{"formula": "orthorhombic Cd4Te3S", "sg": "#25", "case": "vanadium replacing cadmium, 1b site (0, 0.5, 0.06), under growth conditions most favorable to the defect", "xc": "r²SCAN+rVV10 with HSE06 band edges", "formation energy with Fermi level at valence band top (charge +2) [eV]": 1.33, "formation energy with Fermi level at valence band top (charge +1) [eV]": 0.86, "formation energy with Fermi level at valence band top (charge 0) [eV]": 1.48, "formation energy with Fermi level at valence band top (charge -1) [eV]": 3.58}
{"formula": "WPt2", "sg": "I4/mmm", "xc": "r2SCAN meta-GGA", "plasma frequency [eV]": 6.79, "rms Fermi velocity [×10⁵ m/s]": 6.67, "resistivity times mean free path [×10⁻¹⁶ Ω m²]": 7.81, "lowest plasma frequency [eV]": 4.74, "highest plasma frequency [eV]": 7.61, "resistivity times mean free path along best axis [×10⁻¹⁶ Ω m²]": 6.30}
{"formula": "monoclinic Sr2Pd6Sb", "sg": "#12", "xc": "r2SCAN meta-GGA", "elastic constant (C46) [GPa]": -8.0}
{"formula": "orthorhombic RuIr3O8", "sg": "#71", "xc": "r2SCAN meta-GGA", "electrons per atom (filled shells, Ru 4d)": 6.0, "band centre from the Fermi level (filled shells, Ru 4d) [eV]": -3.21, "electrons per atom (filled shells, Ir 5d)": 6.7, "band centre from the Fermi level (filled shells, Ir 5d) [eV]": -3.81, "electrons per atom (filled shells, O 2p)": 4.8, "band centre from the Fermi level (filled shells, O 2p) [eV]": -5.51}
{"formula": "trigonal YCrSbO6", "sg": "#163", "xc": "r²SCAN+U", "field gradient Vzz (Sb) [×10²¹ V/m²]": 4.34, "field gradient's asymmetry (Sb)": 0.00, "quadrupole coupling size (Sb) [MHz]": 57.0, "highest NQR line (Sb) [MHz]": 17.1, "field gradient Vzz (O) [×10²¹ V/m²]": -6.32, "field gradient's asymmetry (O)": 0.93}
{"formula": "Ca4MgAg", "sg": "F-43m", "xc": "r2SCAN meta-GGA", "states at the Fermi level per eV per atom of its element (Ca 3d)": 0.78, "states at the Fermi level per eV per atom of its element (Ag 4d)": 0.024}
{"formula": "monoclinic MgTl2SiTeSe3", "sg": "#8", "xc": "PBEsol+SOC", "mean electron effective mass [electron masses]": 0.28}
{"formula": "FePdSe4", "sg": "C2/m", "xc": "r²SCAN+rVV10", "elastic constant (C46) [GPa]": -6.3}